DFT results

* triclinic HgTlAlSeTe3 (space group P1, triclinic): r²SCAN+D3(BJ)-ATM unit cell volume (7 atoms) 227.0 Å³, volume per atom 32.43 Å³
* FePt5Zn4 (space group P4/mmm): PBEsol unit cell volume (Z = 1) 138.9 Å³
* orthorhombic GeSc2SeTe3 (space group Imm2, orthorhombic): PBE volume of the conventional unit cell 395.5 Å³, number of atoms in the cell 14
* C14 HfAl2 (space group P6_3/mmc, hexagonal): r2SCAN volume of the conventional unit cell (12 atoms) 205.0 Å³